1. Zr6AuSn in Pm-3, #200: DFT-LDA unit-cell volume (Z = 1) 162.7 Å³
2. AuAlS2 in Ibam, #72: r2SCAN+D4 unit-cell volume 345.0 Å³, number of atoms in the cell 16, volume per atom 21.56 Å³